Calculated properties

monoclinic Sn5GeSi2 (space group Cm) by vdW-DF-C09 => cell volume 479.7 Å³, number of formula units Z 2
TiO2-II (space group Pbcn) by DFT (r2SCAN) => cell volume (Z = 4) 122.6 Å³